According to r2SCAN meta-GGA, Ba2BeH6 [P3m1] has a total spin moment of 0.00 μB per formula unit.
According to HSE06 hybrid DFT, Dy2Zr2O7 [Fd-3m] (remark: 4f moments left out) has a total spin moment of 0.00 μB per formula unit.
At the r²SCAN+rVV10 level, FrAmSe4 [P4/nbm] shows a total spin moment of 6.05 μB per formula unit.
At the DFT (PBE) level, NbHSe2 [P6_3/mmc] shows a total spin moment of 0.00 μB per formula unit.
According to r2SCAN meta-GGA, SrAu5Al2As [P4/mmm] has a total spin moment of 0.00 μB per formula unit.
At the r2SCAN meta-GGA level, Eu2MnH6 [P-3m1] (remark: doubtful: it relaxed to a cell whose proportions differ from the given one's by over 8%; another spin order may be lower) shows a total spin moment of 18.59 μB per formula unit.
At the r2SCAN meta-GGA level, Ag2HgSnTeSe3 [Cm] shows a total spin moment of 0.00 μB per formula unit.
At the r2SCAN meta-GGA level, Sc3Au4Ga2 [Amm2] shows a total spin moment of 0.00 μB per formula unit.